Computed values

| Compound | Symmetry | Case | Method | Remark | Electron mobility parallel to the electric field (Monte Carlo) [cm² V⁻¹ s⁻¹] |
|---|---|---|---|---|---|
| hexagonal LiInP | P63/mmc, hexagonal | bands: r2scan, direction: fastest, kelvin: 300, field: 100, length: 50 | Monte Carlo on r2SCAN's valleys | with couplings borrowed from higher states | 470 |